Crystal, Space group, Theory, Remark, Result
yttrium vanadium oxide (Y5V2O12), C2/m, r2SCAN+U, -, unit cell volume 481.8 Å³; number of atoms in the cell 38
Sn3Pb3S4Se2, P3m1, CAM-B3LYP, doubtful: it relaxed to a cell whose proportions differ from the given one's by over 8%, conventional cell volume 350.0 Å³; number of formula units Z 1
Ni2Co2SiGe, P-6m2, PET-OMat-S (machine-learned potential), -, volume of the unit cell 67.52 Å³; number of formula units Z 1; volume per atom 11.25 Å³
GaAlNP, R3m, DFT (PBE), -, "unit-cell volume (hexagonal axes, Z = 3) 191.3 Å³"
Pt2VSe3Te3, P31m, rev-vdW-DF2, -, volume of the unit cell (Z = 1) 208.1 Å³
intermetallic Ca6Mg5Al, Immm, r2SCAN meta-GGA, -, conventional cell volume 724.3 Å³; number of atoms in the cell 24; volume per atom 30.18 Å³
Al3InN3Sb, Cm, HSE06 hybrid DFT, -, volume of the conventional unit cell 257.2 Å³; number of atoms in the cell 16
Y5Te4Se4, C2/m, r2SCAN+rVV10, -, volume of the unit cell 2487 Å³; number of atoms in the cell 78
zirconium tantalum niobium boride (Zr2TaNbB4), Pmm2, r2SCAN meta-GGA, -, unit cell volume 98.96 Å³; number of atoms in the cell 8
intermetallic Ca2RhCuIn, Imm2, r2SCAN meta-GGA, -, unit cell volume (Z = 2) 220.5 Å³
intermetallic DyMg, Pm-3m, DFT (PBE), -, unit cell volume (Z = 1) 54.28 Å³
intermetallic FeCoRh3Sn, I4/mmm, r2SCAN meta-GGA, -, unit-cell volume 343.4 Å³; number of atoms in the cell 24